PBEsol run on Ti7O3 (#173) finished: conventional cell volume = 248.0 Å³, number of formula units Z = 2, volume per atom = 12.40 Å³
r2SCAN+D3(BJ) run on InGa2S4 (Pm) finished: conventional cell volume (Z = 2) = 283.0 Å³, volume per atom = 20.22 Å³
r2SCAN+rVV10 run on Fe7Ga (#139) finished: conventional cell volume = 188.0 Å³, number of formula units Z = 2
r2SCAN run on Heusler MnRh2Ge (Fm-3m) finished: conventional cell volume (16 atoms) = 220.0 Å³
rVV10 run on IrOBr (Pmmn) finished: conventional cell volume = 111.3 Å³, number of atoms in the cell = 6
r2SCAN+rVV10 run on CsRhTe2 (#166) finished: conventional cell volume (hexagonal axes) = 364.7 Å³, number of atoms in the cell = 12, volume per atom = 30.39 Å³
MACE-MPA-0 (machine-learned potential) run on LaZn (#221) finished: conventional cell volume = 53.30 Å³, number of atoms in the cell = 2, volume per atom = 26.65 Å³
r2SCAN+D3 run on dineodymium tritelluride (#62) finished: conventional cell volume (20 atoms) = 648.8 Å³, volume per atom = 32.44 Å³
r2SCAN+rVV10 run on GST-124 (#160) finished: conventional cell volume (hexagonal axes) = 653.9 Å³, number of atoms in the cell = 21
r2SCAN run on Hf2Ti5Al13 (#123) finished: conventional cell volume = 325.8 Å³, number of atoms in the cell = 20
LAK run on CrFe2AuN (#123) (remark: doubtful) finished: conventional cell volume = 65.57 Å³, number of atoms in the cell = 5, volume per atom = 13.11 Å³
SevenNet-l3i5 (machine-learned potential) run on YHo3N4 (#221) finished: conventional cell volume (8 atoms) = 116.9 Å³